r2SCAN predicts that V3Cr2Mn (No. 123) has a unscreened plasma energy of free electrons of 5.17 eV, a least unscreened plasma energy over polarisations of 4.83 eV, a lowest plasmon of 10.33 eV, a sunlight absorbed by an opaque piece of 43 %, a daylight through a 10 nm film of 17 % and a width of hyperbolic range of 0.00 eV.
HSE06 predicts that substitutional La on the Hg site in Cu2HgSnS4 (No. 121) has a transition level above valence band (+1/0) of 0.69 eV and a transition level below conduction band (+1/0) of 0.00 eV.
r2SCAN+rVV10 predicts that Rb2LiGaAs2 (Ibam) has an elastic constant (C44) of 9.6 GPa, an elastic constant (C55) of 20.8 GPa and an elastic constant (C66) of 10.7 GPa.
r2SCAN gives the XPS P 2p signal of chalcopyrite Ga2AsP (reference: CoP, in space group 62) a binding energy from the valence band top of 128.10 eV, a binding energy shift of -1.40 eV, an initial state part of the shift of -1.82 eV and a screening part of the shift of 0.42 eV.